DFT results

## Bi2BaAs2 [#166]
r2SCAN+rVV10 results
ΔE_hull: 113 meV atom⁻¹
E_coh per atom: 3.17 eV/atom
N(E_F): 0.29 per eV per atom
bare Sommerfeld coefficient: 3.45 mJ/(mol K²)
density: 7.41 g/cc
ΔE_f with SOC: -0.461 eV/atom

## RuIr7 [#187]
DFT (r2SCAN) results
average linear CTE at 300 K: 6.693 ppm/°C
heat-capacity-weighted average of the mode Grüneisen parameters at 300 K: 2.602
C_p at 300 K: 200.40 J/(mol K)
standard entropy at 298.15 K: 288.72 J/(mol K)